## YZn3Ga (I4mm)
r2SCAN+rVV10 results
cell volume V: 175.5 Å³
number of atoms in the cell: 10

## Sr2InGa2 (P4/mbm)
r²SCAN results
cell volume V: 282.5 Å³
number of formula units Z: 2

## Ba3GeO (Pnma)
r²SCAN results
cell volume V (20 atoms): 621.0 Å³

## Y2PtSe5 (P-3)
r2SCAN+rVV10 results
cell volume V (64 atoms): 1683 Å³